Formula & Space group & Case & Theory & Remark & Result \\
\hline
Ag3PO4 (silver orthophosphate) & Pmn21, No. 31 & holes & r2SCAN with spin–orbit coupling & The undoped crystal's own electrons and holes change the coefficient by 10 μV/K or more up to 10¹⁹ per cm³ at 600 K and up to 10²⁰ at 900 K, and the second set's often at heavier doping and lower temperature too. Those values, of which some even have their sign reversed, hang on the gap, and on giving electrons and holes the same relaxation time. r2SCAN usually makes a gap too narrow. HSE06 gives these bands a gap of 1.85 eV & thermopower at 300 K for a doping level of 1e+18 cm⁻³ 750 uV/K; thermopower at 300 K for a doping level of 1e+19 cm⁻³ 552 uV/K; thermopower at 300 K for a doping level of 1e+20 cm⁻³ 354 uV/K; thermopower at 300 K for a doping level of 1e+21 cm⁻³ 162 uV/K \\
CaSi2B2O8 & P-1, No. 2 & holes & r2SCAN with spin–orbit coupling & - & thermopower at 300 K for a doping level of 1e+18 cm⁻³ 659 uV/K; thermopower at 300 K for a doping level of 1e+19 cm⁻³ 461 uV/K; thermopower at 300 K for a doping level of 1e+20 cm⁻³ 263 uV/K; thermopower at 300 K for a doping level of 1e+21 cm⁻³ 80 uV/K \\
AgLaSrSe2S & Cmcm, No. 63 & holes & HSE06 with spin–orbit coupling & - & thermopower at 300 K for a doping level of 1e+18 cm⁻³ 523 uV/K; thermopower at 300 K for a doping level of 1e+19 cm⁻³ 329 uV/K; thermopower at 300 K for a doping level of 1e+20 cm⁻³ 157 uV/K; thermopower at 300 K for a doping level of 1e+21 cm⁻³ 50 uV/K \\
Ca2Ba2As2O & I4/mmm, No. 139 & holes & HSE06 with spin–orbit coupling & - & thermopower at 300 K for a doping level of 1e+18 cm⁻³ 375 uV/K; thermopower at 300 K for a doping level of 1e+19 cm⁻³ 189 uV/K; thermopower at 300 K for a doping level of 1e+20 cm⁻³ 65 uV/K \\
Sc2TeSe2 & Immm, No. 71 & holes & r2SCAN with spin–orbit coupling & The undoped crystal's own electrons and holes change the coefficient by 10 μV/K or more up to 10¹⁸ per cm³ at 900 K, and the second set's often at heavier doping and lower temperature too. Those values hang on the gap, and on giving electrons and holes the same relaxation time. r2SCAN usually makes a gap too narrow. HSE06 gives these bands a gap of 1.16 eV & thermopower at 300 K for a doping level of 1e+18 cm⁻³ 336 uV/K; thermopower at 300 K for a doping level of 1e+19 cm⁻³ 155 uV/K; thermopower at 300 K for a doping level of 1e+20 cm⁻³ 60 uV/K; thermopower at 300 K for a doping level of 1e+21 cm⁻³ 40 uV/K \\
In2Ba7Se6F8 & C2/m, No. 12 & conduction electrons & HSE06 with spin–orbit coupling & - & thermopower at 300 K for a doping level of 1e+18 cm⁻³ -425 uV/K; thermopower at 300 K for a doping level of 1e+19 cm⁻³ -235 uV/K; thermopower at 300 K for a doping level of 1e+20 cm⁻³ -81 uV/K \\
Ag2HgGeSeS3 & Cm & holes & r2SCAN with spin–orbit coupling & The undoped crystal's own electrons and holes change the coefficient by 10 μV/K or more up to 10¹⁹ per cm³ at 600 K and up to 10²⁰ at 900 K, and the second set's often at heavier doping and lower temperature too. Those values, of which some even have their sign reversed, hang on the gap, and on giving electrons and holes the same relaxation time. r2SCAN usually makes a gap too narrow. HSE06 gives these bands a gap of 1.04 eV & thermopower at 300 K for a doping level of 1e+18 cm⁻³ 624 uV/K; thermopower at 300 K for a doping level of 1e+19 cm⁻³ 427 uV/K; thermopower at 300 K for a doping level of 1e+20 cm⁻³ 239 uV/K; thermopower at 300 K for a doping level of 1e+21 cm⁻³ 81 uV/K \\
barium germanide Ba2Ge & Pnma, No. 62 & holes & r2SCAN with spin–orbit coupling & The undoped crystal's own electrons and holes change the coefficient by 10 μV/K or more up to 10¹⁸ per cm³ at 300 K, up to 10¹⁹ at 600 K and up to 10²⁰ at 900 K, and the second set's often at heavier doping and lower temperature too. Those values, of which some even have their sign reversed, hang on the gap, and on giving electrons and holes the same relaxation time. r2SCAN usually makes a gap too narrow. HSE06 gives these bands a gap of 0.33 eV & thermopower at 300 K for a doping level of 1e+18 cm⁻³ 368 uV/K; thermopower at 300 K for a doping level of 1e+19 cm⁻³ 238 uV/K; thermopower at 300 K for a doping level of 1e+20 cm⁻³ 86 uV/K; thermopower at 300 K for a doping level of 1e+21 cm⁻³ 59 uV/K \\
Ruddlesden-Popper ZrBa2O4 & I4/mmm, No. 139 & holes & r2SCAN with spin–orbit coupling & - & thermopower at 300 K for a doping level of 1e+18 cm⁻³ 708 uV/K; thermopower at 300 K for a doping level of 1e+19 cm⁻³ 510 uV/K; thermopower at 300 K for a doping level of 1e+20 cm⁻³ 314 uV/K; thermopower at 300 K for a doping level of 1e+21 cm⁻³ 136 uV/K \\
ZnMoTeO6 & P21212 & holes & HSE06 with spin–orbit coupling & - & thermopower at 300 K for a doping level of 1e+18 cm⁻³ 759 uV/K; thermopower at 300 K for a doping level of 1e+19 cm⁻³ 561 uV/K; thermopower at 300 K for a doping level of 1e+20 cm⁻³ 364 uV/K; thermopower at 300 K for a doping level of 1e+21 cm⁻³ 180 uV/K \\
Li2B6O9F2 & Cc, No. 9 & holes & HSE06 with spin–orbit coupling & The holes are so heavy that they may hop rather than move in bands, which the calculation assumes & thermopower at 300 K for a doping level of 1e+18 cm⁻³ 729 uV/K; thermopower at 300 K for a doping level of 1e+19 cm⁻³ 530 uV/K; thermopower at 300 K for a doping level of 1e+20 cm⁻³ 331 uV/K; thermopower at 300 K for a doping level of 1e+21 cm⁻³ 130 uV/K \\
Sr2MgB2O6 & R-3m, No. 166 & holes & r2SCAN with spin–orbit coupling & - & thermopower at 300 K for a doping level of 1e+18 cm⁻³ 552 uV/K; thermopower at 300 K for a doping level of 1e+19 cm⁻³ 355 uV/K; thermopower at 300 K for a doping level of 1e+20 cm⁻³ 171 uV/K; thermopower at 300 K for a doping level of 1e+21 cm⁻³ 50 uV/K \\
bismuth indium sulfide Bi3InS6 & Cmc21, No. 36 & holes & r2SCAN with spin–orbit coupling & The undoped crystal's own electrons and holes change the coefficient by 10 μV/K or more up to 10¹⁸ per cm³ at 900 K, and the second set's often at heavier doping and lower temperature too. Those values hang on the gap, and on giving electrons and holes the same relaxation time. r2SCAN usually makes a gap too narrow. HSE06 gives these bands a gap of 1.46 eV & thermopower at 300 K for a doping level of 1e+18 cm⁻³ 717 uV/K; thermopower at 300 K for a doping level of 1e+19 cm⁻³ 518 uV/K; thermopower at 300 K for a doping level of 1e+20 cm⁻³ 320 uV/K; thermopower at 300 K for a doping level of 1e+21 cm⁻³ 119 uV/K \\
Ag6Te2Se & C2/m, No. 12 & conduction electrons & HSE06 with spin–orbit coupling & - & thermopower at 300 K for a doping level of 1e+18 cm⁻³ -177 uV/K; thermopower at 300 K for a doping level of 1e+19 cm⁻³ -82 uV/K; thermopower at 300 K for a doping level of 1e+20 cm⁻³ -24 uV/K \\
Li2CdSn intermetallic & F-43m, No. 216 & conduction electrons & HSE06 with spin–orbit coupling & - & thermopower at 300 K for a doping level of 1e+18 cm⁻³ 18 uV/K; thermopower at 300 K for a doping level of 1e+19 cm⁻³ 16 uV/K; thermopower at 300 K for a doping level of 1e+20 cm⁻³ -6 uV/K; thermopower at 300 K for a doping level of 1e+21 cm⁻³ -48 uV/K \\
WSe2 (tungsten diselenide) & P-6m2, No. 187 & conduction electrons & r2SCAN with spin–orbit coupling & The undoped crystal's own electrons and holes change the coefficient by 10 μV/K or more up to 10¹⁸ per cm³ at 900 K, and the second set's often at heavier doping and lower temperature too. Those values hang on the gap, and on giving electrons and holes the same relaxation time. r2SCAN usually makes a gap too narrow. HSE06 gives these bands a gap of 1.46 eV & thermopower at 300 K for a doping level of 1e+18 cm⁻³ -549 uV/K; thermopower at 300 K for a doping level of 1e+19 cm⁻³ -354 uV/K; thermopower at 300 K for a doping level of 1e+20 cm⁻³ -177 uV/K; thermopower at 300 K for a doping level of 1e+21 cm⁻³ -63 uV/K \\
BaTa2O6 & Pmma & holes & HSE06 with spin–orbit coupling & - & thermopower at 300 K for a doping level of 1e+18 cm⁻³ 746 uV/K; thermopower at 300 K for a doping level of 1e+19 cm⁻³ 547 uV/K; thermopower at 300 K for a doping level of 1e+20 cm⁻³ 349 uV/K; thermopower at 300 K for a doping level of 1e+21 cm⁻³ 153 uV/K \\
barium copper scandium selenide BaCuScSe3 & Cmcm, No. 63 & conduction electrons & HSE06 with spin–orbit coupling & - & thermopower at 300 K for a doping level of 1e+18 cm⁻³ -436 uV/K; thermopower at 300 K for a doping level of 1e+19 cm⁻³ -243 uV/K; thermopower at 300 K for a doping level of 1e+20 cm⁻³ -87 uV/K; thermopower at 300 K for a doping level of 1e+21 cm⁻³ -24 uV/K \\
C6H12Li2O12S2 & P-1, No. 2 & holes & HSE06 with spin–orbit coupling & The holes are so heavy that they may hop rather than move in bands, which the calculation assumes & thermopower at 300 K for a doping level of 1e+18 cm⁻³ 756 uV/K; thermopower at 300 K for a doping level of 1e+19 cm⁻³ 557 uV/K; thermopower at 300 K for a doping level of 1e+20 cm⁻³ 358 uV/K; thermopower at 300 K for a doping level of 1e+21 cm⁻³ 148 uV/K \\
lithium dysprosium sulfide LiDyS2 & R-3m, No. 166 & conduction electrons & HSE06 hybrid DFT & - & thermopower at 300 K for a doping level of 1e+18 cm⁻³ -508 uV/K; thermopower at 300 K for a doping level of 1e+19 cm⁻³ -312 uV/K; thermopower at 300 K for a doping level of 1e+20 cm⁻³ -134 uV/K; thermopower at 300 K for a doping level of 1e+21 cm⁻³ -35 uV/K \\
aluminum tin oxide Al2SnO5 & Cmcm, No. 63 & conduction electrons & HSE06 with spin–orbit coupling & - & thermopower at 300 K for a doping level of 1e+18 cm⁻³ -376 uV/K; thermopower at 300 K for a doping level of 1e+19 cm⁻³ -188 uV/K; thermopower at 300 K for a doping level of 1e+20 cm⁻³ -57 uV/K \\
ScRhSi2 & Pnma & electrons & r2SCAN with spin–orbit coupling & The undoped crystal's own electrons and holes change the coefficient by 10 μV/K or more up to 10²¹ per cm³ at 300 K, up to 10²¹ at 600 K and up to 10²¹ at 900 K, and the second set's often at heavier doping and lower temperature too. Those values, of which some even have their sign reversed, hang on the overlap, and on giving electrons and holes the same relaxation time. HSE06 gives these bands no gap & thermopower at 300 K for a doping level of 1e+18 cm⁻³ 2 uV/K; thermopower at 300 K for a doping level of 1e+19 cm⁻³ 2 uV/K; thermopower at 300 K for a doping level of 1e+20 cm⁻³ 2 uV/K; thermopower at 300 K for a doping level of 1e+21 cm⁻³ 9 uV/K \\
Al4B6O15 & R3, No. 146 & conduction electrons & r2SCAN with spin–orbit coupling & - & thermopower at 300 K for a doping level of 1e+18 cm⁻³ -429 uV/K; thermopower at 300 K for a doping level of 1e+19 cm⁻³ -237 uV/K; thermopower at 300 K for a doping level of 1e+20 cm⁻³ -82 uV/K \\
Li3Ga(BO3)2 & P-1 & electrons & HSE06 with spin–orbit coupling & - & thermopower at 300 K for a doping level of 1e+18 cm⁻³ -434 uV/K; thermopower at 300 K for a doping level of 1e+19 cm⁻³ -241 uV/K; thermopower at 300 K for a doping level of 1e+20 cm⁻³ -84 uV/K \\